Ni2Fe2Mn3 [#160] was studied in r²SCAN, where its formation energy equals 0.47 eV/atom. Within r²SCAN, Cs2ReF7 [C2/c] is found to have a formation energy of -2.76 eV/atom. C12H12Br2N8 [C2/c] was studied in r2SCAN+rVV10, where its formation energy equals 0.06 eV/atom. alpha-quartz SiO2 was studied in r2SCAN+rVV10, where its formation energy equals -3.06 eV/atom. Experiment gives it a formation enthalpy of -910.6 kJ/mol (low-quartz, 298 K). Ga5P2AsBi2 [#5] was studied in optB86b-vdW (remark: doubtful: it includes the strain energy of another functional's geometry), where its formation energy equals -0.15 eV/atom. Within HSE06, AlHg2CuSe4 [#121] (remark: doubtful: it includes the strain energy of another functional's geometry) is found to have a formation energy of -0.55 eV/atom. HgO [#186] was studied in RPA@r2SCAN (remark: doubtful: it includes the strain energy of another functional's geometry), where its formation energy equals -0.26 eV/atom. When HgO (montroydite, Pnma) is measured, the formation enthalpy is -21.71 kcal/mol (red form). Within r2SCAN+U, BaFeSe2O8 [#2] is found to have a formation energy of -1.51 eV/atom.